## Pd7InGe2 [No. 139]
r2SCAN results
energy above hull (E_hull): 15 meV per atom
crystal binding energy relative to isolated atoms: 4.39 eV atom⁻¹
total density of states (TDOS) at E_F: 0.30 per eV per atom
unrenormalised electronic heat capacity coefficient: 7.0 mJ/(mol K²)
calculated density: 10.31 g/cm³

## Hf5Se4 [No. 87]
r2SCAN results
energy above hull (E_hull): 138 meV per atom
crystal binding energy relative to isolated atoms: 5.72 eV atom⁻¹
total density of states (TDOS) at E_F: 0.37 per eV per atom
unrenormalised electronic heat capacity coefficient: 7.92 mJ/(mol K²)
calculated density: 10.52 g/cm³
SOC-corrected formation energy: -1.059 eV atom⁻¹

## NaAg2NiF6 [No. 14]
r²SCAN+U results
energy above hull (E_hull): 30 meV per atom
total density of states (TDOS) at E_F: 0.18 per eV per atom
unrenormalised electronic heat capacity coefficient: 4.2 mJ/(mol K²)
calculated density: 5.36 g/cm³

## Hf3TiCr8 [P3m1]
r2SCAN results
energy above hull (E_hull): 115 meV per atom
crystal binding energy relative to isolated atoms: 4.19 eV atom⁻¹
total density of states (TDOS) at E_F: 0.55 per eV per atom
unrenormalised electronic heat capacity coefficient: 15.5 mJ/(mol K²)
calculated density: 9.50 g/cm³
SOC-corrected formation energy: 0.108 eV atom⁻¹

## Sr2CuCoN2 [Pmmm]
r2SCAN results
energy above hull (E_hull): 24 meV per atom
crystal binding energy relative to isolated atoms: 4.18 eV atom⁻¹
total density of states (TDOS) at E_F: 0.04 per eV per atom
unrenormalised electronic heat capacity coefficient: 0.60 mJ/(mol K²)
calculated density: 5.27 g/cm³

## Ni2CuAl [No. 225]
r2SCAN results
energy above hull (E_hull): 24 meV per atom
crystal binding energy relative to isolated atoms: 4.56 eV atom⁻¹
total density of states (TDOS) at E_F: 0.52 per eV per atom
unrenormalised electronic heat capacity coefficient: 4.88 mJ/(mol K²)
calculated density: 7.67 g/cm³

## LaCo2SnN [Cmcm]
r2SCAN results
energy above hull (E_hull): 105 meV per atom
crystal binding energy relative to isolated atoms: 4.79 eV atom⁻¹
total density of states (TDOS) at E_F: 0.40 per eV per atom
unrenormalised electronic heat capacity coefficient: 4.65 mJ/(mol K²)
calculated density: 7.82 g/cm³
SOC-corrected formation energy: -0.509 eV atom⁻¹

## Sc3MgAl [No. 63]
r2SCAN results
energy above hull (E_hull): 16 meV per atom
crystal binding energy relative to isolated atoms: 3.71 eV atom⁻¹
total density of states (TDOS) at E_F: 0.68 per eV per atom
unrenormalised electronic heat capacity coefficient: 8.05 mJ/(mol K²)
calculated density: 2.83 g/cm³

## Ba3Zn [Cmcm]
r²SCAN+rVV10 results
energy above hull (E_hull): 39 meV per atom
crystal binding energy relative to isolated atoms: 2.16 eV atom⁻¹
total density of states (TDOS) at E_F: 0.77 per eV per atom
unrenormalised electronic heat capacity coefficient: 7.28 mJ/(mol K²)
calculated density: 4.12 g/cm³

## CaNiAs [No. 187]
r2SCAN results
energy above hull (E_hull): 0.0 meV per atom
crystal binding energy relative to isolated atoms: 4.11 eV atom⁻¹
total density of states (TDOS) at E_F: 0.56 per eV per atom
unrenormalised electronic heat capacity coefficient: 3.93 mJ/(mol K²)
calculated density: 4.98 g/cm³

## Sc4MgCu [No. 123]
r2SCAN results
energy above hull (E_hull): 37 meV per atom
crystal binding energy relative to isolated atoms: 3.70 eV atom⁻¹
total density of states (TDOS) at E_F: 0.73 per eV per atom
unrenormalised electronic heat capacity coefficient: 10.26 mJ/(mol K²)
calculated density: 3.39 g/cm³

## La2Pd3Ge3 [No. 59]
r2SCAN results
energy above hull (E_hull): 0.0 meV per atom
crystal binding energy relative to isolated atoms: 4.92 eV atom⁻¹
total density of states (TDOS) at E_F: 0.54 per eV per atom
unrenormalised electronic heat capacity coefficient: 10.16 mJ/(mol K²)
calculated density: 8.14 g/cm³

## Mo2Rh3Ir3 [No. 6]
r2SCAN results
energy above hull (E_hull): 1 meV per atom
crystal binding energy relative to isolated atoms: 6.44 eV atom⁻¹
total density of states (TDOS) at E_F: 0.68 per eV per atom
unrenormalised electronic heat capacity coefficient: 12.80 mJ/(mol K²)
calculated density: 15.76 g/cm³
SOC-corrected formation energy: -0.320 eV atom⁻¹

## Mg2Zn3Si [No. 166]
r2SCAN results
energy above hull (E_hull): 136 meV per atom
crystal binding energy relative to isolated atoms: 2.10 eV atom⁻¹
total density of states (TDOS) at E_F: 0.28 per eV per atom
unrenormalised electronic heat capacity coefficient: 4.02 mJ/(mol K²)
calculated density: 4.63 g/cm³

## Fe2RuRh9 [No. 123]
r2SCAN results
energy above hull (E_hull): 21 meV per atom
crystal binding energy relative to isolated atoms: 5.45 eV atom⁻¹
total density of states (TDOS) at E_F: 0.91 per eV per atom
unrenormalised electronic heat capacity coefficient: 25.8 mJ/(mol K²)
calculated density: 11.64 g/cm³

## Y3Rh2Sn7 [No. 65]
r2SCAN results
energy above hull (E_hull): 87 meV per atom
crystal binding energy relative to isolated atoms: 4.44 eV atom⁻¹
total density of states (TDOS) at E_F: 0.47 per eV per atom
unrenormalised electronic heat capacity coefficient: 13.3 mJ/(mol K²)
calculated density: 7.48 g/cm³
SOC-corrected formation energy: -0.602 eV atom⁻¹

## ScP2S6 [No. 146]
r²SCAN+rVV10 results
energy above hull (E_hull): 96 meV per atom
crystal binding energy relative to isolated atoms: 4.01 eV atom⁻¹
total density of states (TDOS) at E_F: 0.53 per eV per atom
unrenormalised electronic heat capacity coefficient: 11.16 mJ/(mol K²)
calculated density: 2.44 g/cm³

## Sc2Zn3Ge3 [No. 47]
r2SCAN results
energy above hull (E_hull): 79 meV per atom
crystal binding energy relative to isolated atoms: 3.41 eV atom⁻¹
total density of states (TDOS) at E_F: 0.33 per eV per atom
unrenormalised electronic heat capacity coefficient: 6.32 mJ/(mol K²)
calculated density: 6.28 g/cm³

## Pd4PtInGe [No. 123]
r2SCAN results
energy above hull (E_hull): 12 meV per atom
crystal binding energy relative to isolated atoms: 4.55 eV atom⁻¹
total density of states (TDOS) at E_F: 0.28 per eV per atom
unrenormalised electronic heat capacity coefficient: 4.69 mJ/(mol K²)
calculated density: 11.87 g/cm³
SOC-corrected formation energy: -0.489 eV atom⁻¹

## MgZrCu [No. 107]
r2SCAN results
energy above hull (E_hull): 97 meV per atom
crystal binding energy relative to isolated atoms: 3.80 eV atom⁻¹
total density of states (TDOS) at E_F: 0.71 per eV per atom
unrenormalised electronic heat capacity coefficient: 5.04 mJ/(mol K²)
calculated density: 5.35 g/cm³

## V5WSi2 [No. 115]
r2SCAN results
energy above hull (E_hull): 2 meV per atom
crystal binding energy relative to isolated atoms: 5.56 eV atom⁻¹
total density of states (TDOS) at E_F: 1.13 per eV per atom
unrenormalised electronic heat capacity coefficient: 21.28 mJ/(mol K²)
calculated density: 7.82 g/cm³
SOC-corrected formation energy: -0.471 eV atom⁻¹

## ordered CuSe0.5S0.5 [No. 122]
r2SCAN results
energy above hull (E_hull): 18 meV per atom
crystal binding energy relative to isolated atoms: 3.55 eV atom⁻¹
total density of states (TDOS) at E_F: 0.82 per eV per atom
unrenormalised electronic heat capacity coefficient: 3.88 mJ/(mol K²)
calculated density: 5.31 g/cm³

## Ba2PdAg3Bi4 [P-4m2]
r²SCAN+rVV10 results
energy above hull (E_hull): 53 meV per atom
crystal binding energy relative to isolated atoms: 3.36 eV atom⁻¹
total density of states (TDOS) at E_F: 0.44 per eV per atom
unrenormalised electronic heat capacity coefficient: 10.4 mJ/(mol K²)
calculated density: 9.09 g/cm³
SOC-corrected formation energy: -0.485 eV atom⁻¹

## NpPt6B2 [No. 191]
r2SCAN results
energy above hull (E_hull): 0.0 meV per atom
crystal binding energy relative to isolated atoms: 6.31 eV atom⁻¹
total density of states (TDOS) at E_F: 0.34 per eV per atom
unrenormalised electronic heat capacity coefficient: 7.20 mJ/(mol K²)
calculated density: 15.87 g/cm³
SOC-corrected formation energy: -0.614 eV atom⁻¹